Computed values

Formula	Symmetry	Case	measured	Method	Remark	Result
Os₂PtRe₂	P6₃/mmc, #194	-	-	DFT-r2SCAN	-	volume 14.5 Å3/atom
Na3VSe4	I-43m	-	-	DFT-PBEsol	-	lowest zone-center optical phonon frequency (negative if imaginary) 77.25 cm-1
AgBa₂Ga	Amm2, #38	-	-	DFT-r2SCAN	-	volume 35.7 Å3/atom
LiO₂Sb	P4mm, #99	two-dimensional crystal, thickness of 2 layers	-	rev-vdW-DF2	-	cleavage energy 0.22 J/m^2
NaCaN	P4/nmm	-	-	a learned potential, on a structure that the potential relaxed and DFT didn't	-	volume of the MLFF-optimized structure without DFT optimization 19.17 Å3/atom; formation energy from a machine-learning potential on its own relaxed structure without DFT relaxation -0.334 eV per atom; ΔE_MLIP vs. competing phases (MLIP-relaxed, not DFT-relaxed) 143 meV/atom
B₂C₂Sm	P4/mbm, #127	-	-	DFT-r2SCAN	-	ΔHf -0.52 eV per atom
CoLiO₆SiV	C2, #5	gap: HSE06, wavelength: 589, thickness: 500	-	r2SCAN+U with independent particles and HSE06's gap, where absorption reaches 1 per μm	by direct transitions alone, 0.06 eV above the indirect gap	photon energy at which the absorption coefficient reaches 1 μm⁻¹ 3.30 eV
HfWC	P3m1	-	-	PET-MAD-S 1.6 (machine-learned potential)	-	ΔHf -0.49 eV per atom
RhO₂ (rhodium dioxide)	P4₂/mnm, #136	-	a = 4.489, c = 3.09 Å (rutile), density 7.2 g/cm³	DFT-PBEsol	-	length of lattice vector a 4.466 Å; unit-cell edge length c 3.079 Å; ρ 7.295 g/cm³; average nearest-neighbor distance 1.939 Å
O₄OsZn	P2/c, #13	-	-	MACE-MPA-0 (machine-learned potential)	-	compression modulus 117 GPa
C₄CaLaNi₂	Amm2, #38	-	-	DFT-r2SCAN	-	ρ 5.43 g/cm³; cohesive energy 6.03 eV per atom; DOS at EF 0.35 per eV per atom
TiV	Pm3̄m, #221	-	-	DFT-PBE	-	ρ 5.19 g/cm³; ΔE vs. competing phases 74 meV/atom; cohesive energy 5.26 eV per atom; DOS at EF 1.60 per eV per atom
c-boron arsenide	-	-	a = 4.776 Å (zincblende, 298 K), density 5.22 g/cm³ (zincblende, 300 K)	DFT-PBEsol	-	length of lattice vector a 4.769 Å; ρ 5.252 g/cm³; average nearest-neighbor distance 2.065 Å; d_min(As–first shell) 2.065 Å; longest As–neighbour distance in the first coordination sphere 2.065 Å
Rb3Co3F14	P-1	-	-	r2SCAN+U	the magnetic order is undecided	largest local moment 3.04 Bohr magnetons; saturation magnetic polarisation Js 0.23 T; energy gain of the FM state over the most stable alternative spin configuration 0.0 meV per magnetic atom
DyIrSi₃	I4mm, #107	-	-	PBEsol, harmonic	-	maximum lattice vibrational frequency at the PBEsol level 469 cm-1; PBEsol frequency of the most unstable phonon mode (negative, or 0 if no mode is unstable) 0 cm-1; lowest non-acoustic phonon frequency at Γ using the PBEsol functional (negative values denote imaginary modes) 94 cm-1; mean vibration frequency ⟨ω⟩ of iridium atoms with the PBEsol functional 141 cm-1; PBEsol rms displacement of Ir along one axis at 298 K 0.063 Å; PBEsol rms displacement of Ir along one axis at 0 K 0.0282 Å
rock-salt tin arsenide	-	-	-	DFT-r2SCAN	-	average DOS within approximately ±0.2 eV of the Fermi level 0.304 states/eV per atom; ⟨vF⟩ 15.26 10⁵ m/s; free-carrier plasma energy averaged over all directions 8.807 eV; product of resistivity and electron mean free path, averaged over directions 9.620 10⁻¹⁶ Ω m²
antifluorite Mg2Sn	Fm-3m	+3% biaxial strain in the (001) plane, other dimensions held	-	PET-MAD-S 1.6 (machine-learned potential)	-	lowest zone-center optical phonon frequency (negative if imaginary) 166.0 cm-1
Ti2NH2	P-3m1	-	-	DFT-r2SCAN	-	r2SCAN square-wire resistivity ρ (w = 8 nm, T = 300 K) 22.8 μΩ-cm
AgPb₂Y	P4/mmm, #123	-	-	DFT-r2SCAN	-	net magnetic moment μ 0.00 μB per atom
NiPdSnTm	F4̄3m, #216	-	-	a learned potential, quasi-harmonic to first order, on a structure that the potential relaxed and DFT didn't	-	direction-averaged linear CTE at room temperature (MLIP) 19.3 10⁻⁶/K; Grüneisen γ (300 K, ML potential) 3.13; constant-volume temperature derivative of pressure at room temperature from a machine-learned force field 7.26 MPa/K; lattice thermal expansion coefficient (1/a)(da/dT) at room temperature with an ML potential 19.3 10⁻⁶/K; coefficient of thermal expansion in the b direction at room temperature calculated with a machine learning interatomic potential 19.3 10⁻⁶/K; MLIP-predicted c-axis CTE at room temperature 19.3 10⁻⁶/K
FeV2Se4	I41md	-	-	DFT-r2SCAN	-	largest local moment 3.51 Bohr magnetons; saturation magnetic polarisation Js 0.00 T
Ge5C3	P-43m	-	-	DFT-PBE	doubtful	hardness (Vickers, empirical estimate) 13.59 GPa; vL (polycrystal) 6.620 km s⁻¹; speed of sound (shear waves, polycrystal) 4.018 km s⁻¹; Debye temperature (elastic) 537.6 K
TaTiMo2	P2/m	-	-	MACE-MPA-0 (machine-learned potential)	-	lowest zone-center optical phonon frequency (negative if imaginary) 133.5 cm-1
YAs (yttrium arsenide)	Fm3̄m, #225	fixed YSb cell	-	DFT-PBEsol	-	average nearest-neighbor distance 3.058 Å; average As-site bond length (6 nearest neighbors) 3.058 Å